silver sulphide (Ag2S) in P212121, (001) surface, slab thickness = 10.6 Å / DFT-PBEsol / CBM depth below vacuum: 5.07 eV [experiment: Ag2S (P21/c): surface electron affinity = 3.66 eV]
Li6O(PO4)Br in F-43m, (211) surface, outermost layer Li2O2, subsurface O2P (out of O2PBr) and Li, from the bulk band edges / DFT-HSE06 / CBM depth below vacuum: 0.13 eV
BaAl2Si3O4N4 in Cmc21, (110) surface, outermost layer Ba, subsurface N, from the bulk band edges / DFT-r2SCAN / CBM depth below vacuum: 0.81 eV
cesium dinitramide (CsN3O4) in Pca21, (100) surface, outermost layer O, subsurface Cs and N, from the bulk band edges / DFT-HSE06 / CBM depth below vacuum: 2.76 eV